Task: estimate the LDA result for cubic perovskite lead metastannate (space group #221).
Answer: unit-cell volume 65.67 Å³ and number of formula units Z 1

Task: estimate the bond-order (force field) result for Cd2SeTe (space group #115).
Answer: unit-cell volume 122.5 Å³ and number of formula units Z 1

Q: What does EAM (force field) give for CoCu (space group #221)?
A: The unit-cell volume is 23.36 Å³ and the number of atoms in the cell is 2.

Q: What does PET-OMAD-S+D3(BJ) (machine-learned potential) give for W2Mo2S7Se (space group Pm)?
A: The unit-cell volume is 200.5 Å³ and the number of formula units Z is 1.

Q: What does MACE-MPA-0 (machine-learned potential) give for rock-salt CaSe (space group Fm-3m)?
A: The unit-cell volume (8 atoms) is 213.2 Å³.

Task: estimate the r2SCAN result for BaPt4Au (space group #187).
Answer: unit-cell volume 118.9 Å³ and number of formula units Z 1

Task: estimate the r2SCAN+rVV10 result for MgGe2Bi2 (space group #12).
Answer: unit-cell volume (80 atoms) 2238 Å³

Task: estimate the r2SCAN+rVV10 result for Tl3CdCl5 (space group C2/m).
Answer: unit-cell volume 1002 Å³ and number of formula units Z 4

Task: estimate the rVV10 result for graphite (carbon) (space group #194) (remark: doubtful: the k-mesh, or the interpolation on it, may be too coarse).
Answer: unit-cell volume 35.59 Å³ and number of atoms in the cell 4

Q: What does HSE06 give for La3Sb2Te (space group P-3m1)?
A: The unit-cell volume (6 atoms) is 207.0 Å³.

Q: What does MACE-MPA-0 (machine-learned potential) give for Fe3As (space group #194)?
A: The unit-cell volume (8 atoms) is 93.78 Å³ and the volume per atom is 11.72 Å³.

Q: What does PET-OMat-S (machine-learned potential) give for Si3C2Ge (space group P3m1)?
A: The unit-cell volume is 78.99 Å³ and the number of atoms in the cell is 6.

Q: What does r2SCAN+rVV10 give for TlBiHg2Te4 (space group #164)?
A: The unit-cell volume (Z = 1) is 280.6 Å³.

Task: estimate the PBE result for Pb3SiGe2C6 (space group P31m).
Answer: unit-cell volume 180.6 Å³ and number of formula units Z 1

Task: estimate the r2SCAN result for RuBe2 (space group #189).
Answer: unit-cell volume (9 atoms) 94.77 Å³

Task: estimate the HSE06+D3(BJ) result for BiRhBr6 (space group C2).
Answer: unit-cell volume (16 atoms) 475.2 Å³ and volume per atom 29.70 Å³

Q: What does r2SCAN+rVV10 give for Ga2SiTe5 (space group #84)?
A: The unit-cell volume is 1019 Å³ and the number of formula units Z is 4.

Q: What does MACE-MPA-0 (machine-learned potential) give for LuCrRh6 (space group P4/mmm)?
A: The unit-cell volume (8 atoms) is 118.9 Å³.

Q: What does PBEsol give for Sc (space group Im-3m)?
A: The unit-cell volume is 47.69 Å³ and the number of atoms in the cell is 2.

Task: estimate the MACE-MPA-0 (machine-learned potential) result for CuTaO3 (space group #12).
Answer: unit-cell volume 583.4 Å³, number of formula units Z 8 and volume per atom 14.58 Å³

Task: estimate the LAK result for Heusler TiNi2Sn.
Answer: unit-cell volume (16 atoms) 233.8 Å³

Q: What does r2SCAN give for Cd4Se2STe (space group #65)?
A: The unit-cell volume is 376.7 Å³, the number of formula units Z is 2 and the volume per atom is 23.55 Å³.

Task: estimate the SevenNet-l3i5+D3(BJ) (machine-learned potential) result for SiCl2F3I (space group #64) (remark: doubtful: it relaxed to a cell whose proportions differ from the given one's by over 8%).
Answer: unit-cell volume 1288 Å³ and number of formula units Z 8

Q: What does r2SCAN give for ZnSe (space group P42/mnm)?
A: The unit-cell volume (Z = 4) is 191.2 Å³ and the volume per atom is 23.90 Å³.